First-principles data

AlInCu2Te4 (I-42m), point defect V_Cu; DD-RSH-CAM; transition level above valence band (0/-1): 0.05 eV; transition level below conduction band (0/-1): 1.43 eV
NbNi3 deposited on Ge(001); r2SCAN with HSE06 band edges (remark: this method failed its lab check); electron barrier: 0.51 eV; hole barrier: 0.14 eV
Sr8MgMn6O20 (P1); HSE06; calculated least direct gap: 2.84 eV
Ni4VO8PF2 (P21); Boltzmann equation in r2SCAN+U; share of the lattice thermal conductivity that is tunnelling between modes in r2SCAN+U at 300 K: 7 %; mean width of the phonons, as a share of their frequency, in r2SCAN+U at 300 K: 1.7 %
Ca2As3 (P2/c); r²SCAN; energy above hull: 7 meV/atom; cohesive energy: 3.59 eV/atom; density: 4.21 g/cm³
strontium metatantalate (C2/m); r²SCAN; electron effective mass: 1.30 m_e
RuV2O5 (P2/c); r2SCAN+U (remark: the magnetic order is undecided); largest atomic moment: 1.50 μB; lead of parallel spins over the best other order: 1 meV per magnetic atom
amorphous C64Si22N14 at 2.626 g/cm³; r2SCAN+rVV10 (remark: a learned potential made the glass; this method failed its lab check; its conductivities tend to be low); Allen-Feldman thermal conductivity (600 K): 1.80 W/(m K)
LiK2RbCl4 (Cmcm); r2SCAN+rVV10; electron mass (along a): 0.46 m_e; electron mass (along c): 0.47 m_e; electron mass (along b): 0.47 m_e
Zn0.5Mg0.29Ge0.16Sn0.05O1.21 glass; r2SCAN with HSE06's shift (remark: a learned potential made the glass); refractive index at 633 nm: 1.876
Sc3CdN (Pm-3m), cell parameters taken from MgSc3N; GGA-PBEsol; lowest optical phonon at the zone centre (negative if imaginary): 130.3 cm⁻¹
PuTlBr4 (C2/m); r2SCAN+rVV10; electron mass (along b): 2.5 m_e
Ga2Cu2SeS3 (C2); r²SCAN; distance to the next valence band: 0.07 eV
C18H16Cl2N2O2 (P-1); r2SCAN+rVV10; electrons per atom (filled shells, N 2p): 4.1; band centre from the valence band top (filled shells, N 2p): -5.37 eV; electrons per atom (filled shells, Cl 3p): 5.1; band centre from the valence band top (filled shells, Cl 3p): -2.99 eV
α-quartz silica (P3221); LDA; lowest optical phonon at the zone centre (negative if imaginary): 127.5 cm⁻¹; mean electronic relative permittivity: 2.536; long-wavelength refractive index (mean over directions): 1.593; birefringence (extraordinary less ordinary index): 0.011 [experiment: electronic permittivity 2.4 (α-quartz), refractive index 1.553 (quartz, at 589.3 nm, 293 K), size of the birefringence 0.009 (quartz (amethyst), single crystal)]
CoLa3O6 (Cmc21); r2SCAN+U; elastic constant (C11): 178 GPa; elastic constant (C12): 69.0 GPa; elastic constant (C13): 87.5 GPa; elastic constant (C22): 178 GPa; elastic constant (C23): 82.8 GPa; elastic constant (C33): 227 GPa
Al4CuNiSr2 (Amm2); r²SCAN; bulk modulus: 56 GPa
CrBiCaO5 (Pbca); r²SCAN (remark: the magnetic order is undecided); largest atomic moment: 0.75 μB; magnetisation: 0.10 T; lead of parallel spins over the best other order: 1 meV per magnetic atom
TlIn2GaF6 (R-3); r2SCAN shifted to the HSE06 gap; refractive index at long wavelengths: 1.95; electronic permittivity: 3.82; refractive index at 589 nm: 2.06; birefringence at long wavelengths: 0.263; birefringence at 589 nm: 0.347; Abbe number: 12
FeSi-type manganese monosilicide; r²SCAN; mean Bader basin volume (Mn): 10.7 Å³; mean Bader basin volume (Si): 12.9 Å³
MgAg2SiTe4 (I-42m); phonons at Γ and the response to a field (r2SCAN); static permittivity, as AMSET was given it: 9.9; polar phonon's effective energy: 27 meV
GaRh5Mg2Si2 (P4/mbm); r²SCAN; permittivity at 633 nm (ε1): -1.4; permittivity at 633 nm (ε2): 17
TcCs2F7 (C2/c); r2SCAN shifted to the HSE06 gap; refractive index at long wavelengths: 1.60; electronic permittivity: 2.55; refractive index at 589 nm: 1.61; birefringence at long wavelengths: 0.045; birefringence at 589 nm: 0.048; Abbe number: 50
Mn3CrTa4 (P4/mmm); r²SCAN; log moment slope with log volume: 4.85; hydrostatic bulk modulus: 235 GPa
Mg2Zn2SiN4 (Cmc21); r²SCAN; formation energy: -0.8 eV/atom
YbRbSiS4 (P212121); r2SCAN+rVV10; nearest neighbours (Si–S): 2.10 Å; nearest neighbours (Yb–S): 2.73 Å; nearest neighbours (Rb–S): 3.25 Å
Sb4Te5Se (P2/m); the single-layer tool (HSE06, on r2SCAN+rVV10's structure); band gap of a free layer in HSE06: 0.94 eV
Si2Se3S (Cm), Al on Si's site, in the growth that favours it most; r2SCAN+rVV10 with HSE06 band edges (remark: further charges may be stable); formation energy with Fermi level at valence band top (charge 0): 0.75 eV; formation energy with Fermi level at valence band top (charge -1): 1.73 eV
indium niobate (C2/m), point defect Ti_Nb; r2SCAN with HSE06 band edges (remark: further charges may be stable); transition level below conduction band (0/-1): 3.86 eV
C11H11CdN3O8 (P-1); r2SCAN+rVV10; electrons per atom (filled shells, N 2p): 3.0; band centre from the valence band top (filled shells, N 2p): -5.57 eV; electrons per atom (filled shells, H 1s): 0.5; band centre from the valence band top (filled shells, H 1s): -6.61 eV
Zr2Na3KSe6 (C2/m); r2SCAN+rVV10; energy above hull: 26 meV/atom; cohesive energy: 4.24 eV/atom; density: 4.27 g/cm³
Np2LiCsTe4 (Cmcm), 237Np Mössbauer effect; r2SCAN+rVV10; isomer shift against NpAl2 (Np): 26 mm/s